First-principles data

GGA-PBEsol predicts that TiAgAl3 (P3m1, No. 156) has a density of states within about 0.2 eV of the Fermi energy of 0.637 states/eV per atom, a G_Hill of 38.19 GPa, a Hill-averaged Young's modulus of 101.0 GPa, an elastic stiffness c11 of 148.3 GPa, an elastic stiffness c12 of 69.20 GPa and an elastic stiffness c13 of 59.70 GPa.

HSE gives HfZrSnTe6 (P3m1, No. 156) a density of states within about 0.2 eV of the Fermi energy of 0.129 states/eV per atom.